BN (F-43m), Mg on B's site next to a vacancy of B | HSE (remark: Mg_B–v_B can rearrange into a lower defect) | binding energy (positive if they attract) (Fermi level at mid-gap): -0.22 eV
C8H8N6NiS2 (P21/c, no. 14) | r²SCAN+rVV10 | calculated least direct gap: 2.54 eV
Ag5ZnSb (P4/mmm), Li substituting for Zn, 1 in 4 | r²SCAN | substitution energy: -0.4 eV
SmS2 (P21/c, no. 14) | GGA-PBEsol | density: 5.861 g/cm³ | mean distance to the nearest neighbour: 2.559 Å | lattice constant a: 7.997 Å | lattice constant b: 3.923 Å | lattice constant c: 7.748 Å | β of the conventional cell: 90.16 ° [observed: SmS2 (cubic): density = 5.66 g/cm³]